First-principles data

- triclinic C11H11N5O7 (space group P-1): r²SCAN+rVV10 shifted to the HSE06 gap real part of the refractive index at 589 nm with the electric field 33° off the a axis 1.51, principal refractive index at 589 nm (axis inclined 40° to c) 2.16, 589 nm refractive index along an indicatrix axis inclined at 56° to b 2.33
- monoclinic TbCeK2Te4 (space group P2/m): r²SCAN+rVV10 shifted to the HSE06 gap refractive index at 589 nm normal to the ab plane 2.39, index of refraction along b at a wavelength of 589 nm 2.61, index of refraction along a at a wavelength of 589 nm 2.62
- BaYFe4O7 (space group P21): r²SCAN+U shifted to the HSE06 gap principal refractive index at 589 nm (axis inclined 41° to c) 2.15, real part of the refractive index at 589 nm with the electric field 42° off the a axis 2.25, index of refraction along b at a wavelength of 589 nm 2.28
- trigonal MnCoZnF6 (space group P-31c): r²SCAN+U shifted to the HSE06 gap ordinary refractive index at 589 nm 1.55, refractive index n_c at 589 nm 1.52
- hexagonal Zn3SmP3 (space group P6_3/mmc): r²SCAN shifted to the HSE06 gap ordinary refractive index at 589 nm 4.14, refractive index n_c at 589 nm 4.83
- monoclinic MnZn4O5 (space group Cm): r²SCAN+U shifted to the HSE06 gap real part of the refractive index at 589 nm with the electric field 36° off the a axis 2.13, 589 nm refractive index along an indicatrix axis inclined at 42° to b 2.18, principal refractive index at 589 nm (axis inclined 38° to c) 2.22
- Sr2IrTaO6 (space group C2/m): r²SCAN shifted to the HSE06 gap index of refraction along b at a wavelength of 589 nm 2.32, n (λ = 589 nm, E nearly ⊥ bc) 2.32, principal refractive index at 589 nm (axis inclined 6° to c) 2.33
- Ho(SO4)F (space group Pnma): r²SCAN shifted to the HSE06 gap index of refraction along a at a wavelength of 589 nm 1.65, index of refraction along b at a wavelength of 589 nm 1.62, refractive index n_c at 589 nm 1.65